compound, space group, case, theory, zero-frequency IPA refractive index n(0) including spin–orbit interaction, Δn(ω→0) (IPA+SOC)
RbKBr6, P2/m, "gap: HSE06, wavelength: 589, thickness: 500", "r2SCAN with spin-orbit coupling, by independent particles and with the shift to HSE06's gap, at long wavelengths", 1.97, 0.570
LiSb(CO3)2, R-3, "gap: HSE06, wavelength: 589, thickness: 500", "r2SCAN with spin-orbit coupling, by independent particles and with the shift to HSE06's gap, at long wavelengths", 1.99, 0.265